GaCuLa2Se5 [#36] by r2SCAN+rVV10 shifted to the HSE06 gap => refractive index at long wavelengths 2.89, electronic permittivity 8.34, refractive index at 589 nm 3.25, birefringence at long wavelengths 0.080, birefringence at 589 nm 0.176, onset of direct absorption at 1 per μm 1.71 eV
SnBiF5 [#15] by r2SCAN shifted to the HSE06 gap => refractive index at long wavelengths 1.72, electronic permittivity 2.95, refractive index at 589 nm 1.77, birefringence at long wavelengths 0.052, birefringence at 589 nm 0.057, Abbe number 20
C28H16N10NiS4 [I-4] by r2SCAN+rVV10 shifted to the HSE06 gap => refractive index at long wavelengths 2.06, electronic permittivity 4.26, refractive index at 589 nm 2.34, birefringence at long wavelengths 0.055, birefringence at 589 nm 0.168, onset of direct absorption at 1 per μm 2.61 eV
wurtzite cadmium(II) selenide by r2SCAN+rVV10 shifted to the HSE06 gap => refractive index at long wavelengths 2.47, electronic permittivity 6.08, refractive index at 589 nm 2.67, birefringence at long wavelengths 0.010, birefringence at 589 nm 0.032, onset of direct absorption at 1 per μm 1.62 eV [measured: refractive index = 2.6 (300 K, near the band gap, on its long-wavelength side), electronic permittivity = 6.1 (wurtzite, averaged), size of the birefringence = 0.019 (wurtzite, single crystal)]
FeIn2Se4 [I-4] by r2SCAN+rVV10 shifted to the HSE06 gap => refractive index at long wavelengths 2.52, electronic permittivity 6.36, refractive index at 589 nm 2.80, birefringence at long wavelengths 0.057, birefringence at 589 nm 0.099, onset of direct absorption at 1 per μm 2.17 eV
Nb3BrCl7 [#8] by r2SCAN+rVV10 shifted to the HSE06 gap => refractive index at long wavelengths 2.61, electronic permittivity 6.82, refractive index at 589 nm 2.21, birefringence at long wavelengths 0.658, birefringence at 589 nm 0.123, onset of direct absorption at 1 per μm 1.28 eV
VErF6 [#225] by r2SCAN+U shifted to the HSE06 gap (remark: 4f levels left out) => refractive index at long wavelengths 1.42, electronic permittivity 2.01, refractive index at 589 nm 1.43, Abbe number 65, onset of direct absorption at 1 per μm 3.77 eV, calculated onset above band gap 0.24 eV
TiCs3OF5 [#107] by r2SCAN shifted to the HSE06 gap => refractive index at long wavelengths 1.57, electronic permittivity 2.46, refractive index at 589 nm 1.58, birefringence at long wavelengths 0.092, birefringence at 589 nm 0.100, Abbe number 59
AgTl2LiSe4 [#82] by r2SCAN+rVV10 shifted to the HSE06 gap => refractive index at long wavelengths 3.02, electronic permittivity 9.13, refractive index at 589 nm 3.66, birefringence at long wavelengths 0.042, birefringence at 589 nm 0.153, onset of direct absorption at 1 per μm 0.88 eV
OsCs2OCl5 [#107] by r2SCAN+rVV10 shifted to the HSE06 gap => refractive index at long wavelengths 1.87, electronic permittivity 3.50, refractive index at 589 nm 1.91, birefringence at long wavelengths 0.024, birefringence at 589 nm 0.025, onset of direct absorption at 1 per μm 2.96 eV
HfBiSbO6 [#163] by r2SCAN shifted to the HSE06 gap => refractive index at long wavelengths 2.11, electronic permittivity 4.46, refractive index at 589 nm 2.17, birefringence at long wavelengths 0.054, birefringence at 589 nm 0.052, Abbe number 26
ZrHfBiO6 [#35] by r2SCAN shifted to the HSE06 gap => refractive index at long wavelengths 2.25, electronic permittivity 5.05, refractive index at 589 nm 2.35, birefringence at long wavelengths 0.171, birefringence at 589 nm 0.230, onset of direct absorption at 1 per μm 1.70 eV
Al2Fe [#70] by r2SCAN shifted to the HSE06 gap => refractive index at long wavelengths 5.09, electronic permittivity 25.9, refractive index at 589 nm 5.03, birefringence at long wavelengths 0.250, birefringence at 589 nm 0.620, onset of direct absorption at 1 per μm 0.91 eV [measured: Al2Fe (P-1): refractive index = 1.8 (at 505 nm, interference layer reflectometry)]
K2NaPbF8 [P2/m] by r2SCAN shifted to the HSE06 gap => refractive index at long wavelengths 1.47, electronic permittivity 2.17, refractive index at 589 nm 1.49, birefringence at long wavelengths 0.124, birefringence at 589 nm 0.142, Abbe number 36
CaZnMn(AsO4)2(OH)·H2O [#1] by r2SCAN+U shifted to the HSE06 gap => refractive index at long wavelengths 1.80, electronic permittivity 3.26, refractive index at 589 nm 1.83, birefringence at long wavelengths 0.127, birefringence at 589 nm 0.143, Abbe number 37
C14H16N2O4 [Pc] by r2SCAN+rVV10 shifted to the HSE06 gap => refractive index at long wavelengths 1.69, electronic permittivity 2.87, refractive index at 589 nm 1.73, birefringence at long wavelengths 0.284, birefringence at 589 nm 0.312, Abbe number 30
sodalite-type Li4Be3P3O12Cl by r2SCAN shifted to the HSE06 gap => refractive index at long wavelengths 1.55, electronic permittivity 2.41, refractive index at 589 nm 1.56, Abbe number 85, onset of direct absorption at 1 per μm 8.35 eV, calculated onset above band gap 0.18 eV